We ran DFT-r2SCAN on an aluminum substitutional on hafnium adjacent to a tin substitutional on hafnium in monoclinic HfO2 and found that its lowest energy found at a separation of 4.54 Å relative to the nearest-neighbor pair (charge state -1) is 0.06 eV.